{"formula": "tetragonal Ti₅WRu₄", "sg": "P4/mmm, #123", "xc": "PBEsol", "cell volume [Å³]": 144.2, "number of atoms in the cell": 10}
{"formula": "orthorhombic GeSnC", "sg": "Fdd2, #43", "xc": "PET-OMat-S (machine-learned potential)", "cell volume [Å³]": 454.3, "number of atoms in the cell": 24}
{"formula": "hexagonal Ti₃AlC₂", "sg": "P6₃/mmc, #194", "xc": "r2SCAN+rVV10", "cell volume (12 atoms) [Å³]": 151.2}
{"formula": "orthorhombic SrMg₂Se₃", "sg": "Immm, #71", "xc": "PET-MAD-S 1.6 (machine-learned potential)", "cell volume (Z = 2) [Å³]": 289.1, "volume per atom [Å³]": 24.09}
{"formula": "trigonal MnGa₂O₄", "sg": "P3̄m1, #164", "xc": "r2SCAN+rVV10", "remark": "not the ground state", "cell volume (7 atoms) [Å³]": 78.91}
{"formula": "trigonal CuAuTe₂", "sg": "P3m1, #156", "xc": "revTPSS", "cell volume [Å³]": 106.7, "number of formula units Z": 1}
{"formula": "Cs10Si4Te3", "sg": "R3m", "xc": "r2SCAN+rVV10", "cell volume (hexagonal axes, 51 atoms) [Å³]": 2349}
{"formula": "orthorhombic LaHf₂CoIr", "sg": "Cmcm, #63", "xc": "HSE06", "cell volume (Z = 4) [Å³]": 420.6}
{"formula": "tetragonal PbTi₂SnO₆", "sg": "P4/mmm, #123", "xc": "PBEsol", "cell volume (10 atoms) [Å³]": 119.5, "volume per atom [Å³]": 11.95}
{"formula": "cubic Li₂AuSn", "sg": "F4̄3m, #216", "xc": "r2SCAN", "cell volume [Å³]": 271.8, "number of formula units Z": 4}
{"formula": "rhombohedral Mg₃Sb₄Si(BF₄)₄F₁₈", "sg": "R3, #146", "xc": "r2SCAN+rVV10", "cell volume (hexagonal axes, 138 atoms) [Å³]": 1751}
{"formula": "B3 AlAs", "xc": "PBE", "cell volume [Å³]": 188.4, "number of atoms in the cell": 8}
{"formula": "PdAg7", "sg": "Pmm2", "xc": "GFN1-xTB (tight binding)", "cell volume (Z = 1) [Å³]": 148.3, "volume per atom [Å³]": 18.54}
{"formula": "trigonal Sn₄Se₅Te₃", "sg": "P3m1, #156", "xc": "PBE+D3(BJ)", "cell volume [Å³]": 327.7, "number of formula units Z": 1, "volume per atom [Å³]": 27.30}
{"formula": "hexagonal NbRuGe", "sg": "P6̄m2, #187", "xc": "HSE06", "cell volume (Z = 1) [Å³]": 45.40}
{"formula": "orthorhombic KNaTe", "sg": "Pnma, #62", "xc": "HSE06", "cell volume [Å³]": 410.3, "number of formula units Z": 4, "volume per atom [Å³]": 34.19}
{"formula": "trigonal BeCd₅Se₂Te₄", "sg": "P3m1, #156", "xc": "r2SCAN+D4", "cell volume (Z = 1) [Å³]": 366.8}
{"formula": "BaSr3Pt2", "sg": "P-3m1", "xc": "r2SCAN", "cell volume [Å³]": 491.2, "number of formula units Z": 2}
{"formula": "orthorhombic MgVO₃", "sg": "Cmcm, #63", "xc": "HSE06", "cell volume (Z = 4) [Å³]": 276.4, "volume per atom [Å³]": 13.82}
{"formula": "monoclinic Sr₂FeWO₆", "xc": "r2SCAN", "cell volume [Å³]": 247.4, "number of formula units Z": 2}
{"formula": "rhombohedral In₄BiSb₃O₈", "sg": "R3̄m, #166", "xc": "SevenNet-0 (machine-learned potential)", "cell volume (hexagonal axes) [Å³]": 805.9, "number of formula units Z": 3, "volume per atom [Å³]": 16.79}
{"formula": "In2AlP3", "sg": "I-4m2", "xc": "rSCAN", "cell volume (12 atoms) [Å³]": 285.1}
{"formula": "orthorhombic Ta₂NbN₃", "sg": "Ima2, #46", "xc": "MACE-MPA-0 (machine-learned potential)", "cell volume [Å³]": 272.7, "number of atoms in the cell": 24}
{"formula": "Ti2VC2", "sg": "C2/m", "xc": "PBEsol", "cell volume [Å³]": 224.9, "number of formula units Z": 4}